Simulation summary

C$_{26}$H$_{29}$NO$_6$ (P1, no. 1) by r2SCAN+rVV10 -> mean Bader basin volume (C) 9.0 Å³, mean Bader basin volume (H) 5.9 Å³, mean Bader basin volume (O) 16.4 Å³, mean Bader basin volume (N) 8.3 Å³
Bi$_2$AsS$_2$ (C2/m, no. 12) by r2SCAN + SOC (remark: The undoped crystal's own electrons and holes change the coefficient by 10 μV/K or more up to 10¹⁹ per cm³ at 300 K, up to 10¹⁹ at 600 K and up to 10²⁰ at 900 K, and the second set's often at heavier doping and lower temperature too. Those values, of which some even have their sign reversed, hang on the gap, and on giving electrons and holes the same relaxation time. r2SCAN usually makes a gap too narrow. HSE06 gives these bands a gap of 0.12 eV) -> undoped Seebeck coefficient (300 K) -27 μV/K, undoped Seebeck coefficient (600 K) -34 μV/K, undoped Seebeck coefficient (900 K) -47 μV/K